PBEsol+D3(BJ) gives BaMgOS in P6₃mc, No. 186 a unit cell volume of 173.5 Å³, a number of atoms in the cell of 8 and a volume per atom of 21.69 Å³.